Mo$_{2}$Ta in P-3m1 was studied in PBEsol, where its ρ(300 K) equals 4 μΩ cm.

AsTe in Fm-3m was studied in r²SCAN+rVV10, where its formation enthalpy equals 0.1 eV atom⁻¹.